DFT results

WC run on rhombohedral BiAlO3 [R3c] finished: volume of the conventional unit cell (hexagonal axes) = 329.2 Å³, number of formula units Z = 6
PBE run on cubic perovskite LaFeO3 finished: volume of the conventional unit cell = 57.91 Å³, number of atoms in the cell = 5, volume per atom = 11.58 Å³
r2SCAN run on orthorhombic Sr3PtHf2O9 [Cmcm] finished: volume of the conventional unit cell = 788.4 Å³, number of atoms in the cell = 60
PET-OMat-S (machine-learned potential) run on tetragonal ordered Cs1.5Rb0.5N3Br [P4] finished: volume of the conventional unit cell = 339.4 Å³, number of atoms in the cell = 12
PET-MAD-S 1.6 (machine-learned potential) run on cubic GeSnO3 [Pm-3m] finished: volume of the conventional unit cell (Z = 1) = 64.72 Å³, volume per atom = 12.94 Å³
r2SCAN run on monoclinic ordered Cs3AuI0.5Br1.5 [C2] finished: volume of the conventional unit cell (24 atoms) = 1210 Å³, volume per atom = 50.40 Å³
PBEsol run on rhombohedral In2B3P3As2 [R3m] finished: volume of the conventional unit cell (hexagonal axes) = 501.6 Å³, number of atoms in the cell = 30
r2SCAN-L run on B20 CoSi finished: volume of the conventional unit cell (Z = 4) = 85.60 Å³, volume per atom = 10.70 Å³
LDA run on VCo [Pm-3m] finished: volume of the conventional unit cell (Z = 1) = 22.52 Å³
r2SCAN run on tetragonal ScMn [P4/mmm] finished: volume of the conventional unit cell (2 atoms) = 38.84 Å³, volume per atom = 19.42 Å³
r2SCAN run on orthorhombic Ca3Pd2Ge2 [Pbcm] finished: volume of the conventional unit cell = 618.0 Å³, number of formula units Z = 4
AM05 run on BaAl2O4 [Ama2] finished: volume of the conventional unit cell (Z = 4) = 415.7 Å³
PBEsol run on rhombohedral ordered RbO3I0.5Br0.5 [R3m] finished: volume of the conventional unit cell (hexagonal axes) = 539.9 Å³, number of atoms in the cell = 30, volume per atom = 18.00 Å³
vdW-DF-cx run on scheelite-type SrMoO4 [I41/a] finished: volume of the conventional unit cell = 347.8 Å³, number of formula units Z = 4
r2SCAN run on CaScCF [Pmmn] finished: volume of the conventional unit cell (Z = 2) = 128.9 Å³
r2SCAN run on trigonal Hf2Mo2N [P3] finished: volume of the conventional unit cell (60 atoms) = 931.8 Å³